Calculated properties

orthorhombic titanium digermanide (010) with a cubic NdZn (111) overlayer by r2SCAN+rVV10 -> work of separation per unit area 2.65 J/m^2, shortest nearest-neighbor distance across the interface 2.89 Å, contact potential -2.30 eV
a-Si0.94Al0.06O0.266N1.136 by r2SCAN+rVV10 (remark: a learned potential made the glass) -> mass density (ρ) 2.955 g cm⁻³, Young's modulus 220.382 GPa, ⟨CN_cation⟩ 4.048, bond length (mean) 1.735 Å, ΔE_form -1.381 eV atom⁻¹
TaNb4Mo (space group #65) by PET-OMAD-S (machine-learned potential) -> atomic volume 17.1 Å³ per atom
RbPbTbBr6 (space group #163) by r2SCAN+rVV10 shifted to the HSE06 gap -> n_o(589 nm) 1.93, refractive index along the c axis at 589 nm 1.88
CsTiPSe5 (space group P-1) by r2SCAN+rVV10 -> principal component of the electric field gradient at the cesium site -3.68 ×10²¹ V/m², EFG asymmetry parameter η at the Cs site 0.44, magnitude of C_Q(Cs) 0.305 MHz, Cs NQR frequency ν_NQR (highest line) 0.064 MHz, principal component of the electric field gradient at the titanium site -2.65 ×10²¹ V/m², EFG asymmetry parameter η at the Ti site 0.45
LiTlHPO3 (space group C2), F on O's site, site 4c at 0.14 0.19 0.27, in equilibrium with the phases into which the crystal would decompose by r2SCAN+rVV10 with HSE06 band edges -> defect formation energy at the valence band maximum (q = +1) -1.83 eV, defect formation energy at the valence band maximum (q = 0) 2.27 eV, defect formation energy at the valence band maximum (q = -1) 5.07 eV
Bi5MnFe4O15 (space group P1) by r2SCAN+U shifted to the HSE06 gap -> refractive index n (λ → ∞) 2.42, high-frequency dielectric constant ε_∞ 5.83, refractive index at a wavelength of 589 nm 2.53, zero-frequency electronic birefringence Δn(0) 0.090, birefringence at 589 nm 0.110, direct-transition absorption onset at α = 1 × 10⁴ cm⁻¹ 3.27 eV
InI (space group #63), holes by r2SCAN + spin-orbit coupling -> maximum power factor per unit relaxation time (PF/τ) for Seebeck magnitudes ≥ 100 μV/K at 300 K 7.7 ×10¹⁰ W/(m K² s)
PtNi7 (space group #187) by DFT-HSE06 (remark: doubtful: the cell isn't fully relaxed) -> atomic volume 12.1 Å³ per atom
CaTi2Ga4 (space group I4/mmm) by DFT-HSE06 (remark: doubtful: it includes the strain energy of another functional's geometry) -> formation enthalpy -0.46 eV atom⁻¹
CoAu2CuSn2 (space group #71), +1.5% uniaxial strain along [100] by PBEsol+DMFT (remark: not the ground state) -> theoretical band gap 0.00 eV
La3CuSiS7 (space group #173), vanadium-on-Cu substitution by r2SCAN with HSE06 band edges (remark: further charges may be stable) -> (+3/+2) triple donor level above the valence band 0.17 eV, (+3/+2) triple donor level below the conduction band 2.50 eV, (+2/+1) double donor level above the valence band 1.07 eV, (+2/+1) double donor level below the conduction band 1.60 eV